At the DFT (r2SCAN) level, NaH$_3$N$_3$C$_3$O$_3$Cl [R3m, no. 160] shows a volume of the unit cell (hexagonal axes) of 565.6 Å³ and a number of formula units Z of 3.

At the rev-vdW-DF2 level, In$_2$Ga$_2$As$_3$Sb [P3m1, no. 156] shows a volume of the unit cell (8 atoms) of 222.3 Å³ and a volume per atom of 27.79 Å³.

According to r²SCAN+D3(BJ), TiTeHBr [R3m, no. 160] has a volume of the unit cell (hexagonal axes, 12 atoms) of 224.3 Å³.

At the DFT (PBEsol) level, HfZrV$_2$Si$_4$ [Pm, no. 6] shows a volume of the unit cell of 119.4 Å³, a number of formula units Z of 1 and a volume per atom of 14.92 Å³.